{"formula": "MgZn5O6", "sg": "#164", "xc": "r2SCAN", "remark": "without LO-TO splitting", "highest zone-center phonon [cm⁻¹]": 618}
{"formula": "Sc10Sn3Sb3", "sg": "#189", "case": "119Sn nuclear gamma resonance (NGR) spectrum", "xc": "r2SCAN", "isomer shift against CaSnO3 or SnO2 (Sn) [mm/s]": 1.78, "quadrupole splitting (Sn) [mm/s]": -0.94, "field gradient Vzz (Sn) [×10²¹ V/m²]": 11.1, "field gradient's asymmetry (Sn)": 0.31}
{"formula": "Ag2Rh2TiS6", "sg": "#12", "xc": "HSE06", "calculated least direct gap [eV]": 1.57, "calculated band gap with spin-orbit coupling [eV]": 1.15}
{"formula": "K2UCl4F2", "sg": "#2", "xc": "r²SCAN+U", "field gradient Vzz (K) [×10²¹ V/m²]": -0.94, "field gradient's asymmetry (K)": 0.79, "quadrupole coupling size (K) [MHz]": 1.37, "highest NQR line (K) [MHz]": 0.753, "field gradient Vzz (F) [×10²¹ V/m²]": 2.56, "field gradient's asymmetry (F)": 0.33}
{"formula": "germanous oxide (GeO)", "sg": "#19", "xc": "r2SCAN", "mean Bader charge (Ge) [e]": 1.30, "mean Bader charge (O) [e]": -1.30}
{"formula": "CuAgAsP3", "sg": "#2", "xc": "r²SCAN+rVV10", "volume [Å³ per atom]": 18}
{"formula": "Y3Ag3Bi4", "sg": "#220", "xc": "r²SCAN + SOC", "valence spin splitting [meV]": 2, "conduction spin splitting [meV]": 12}
{"formula": "Zr4Cu3Ni5Sn4", "sg": "P-43m", "xc": "r2SCAN", "formation energy [eV per atom]": -0.4}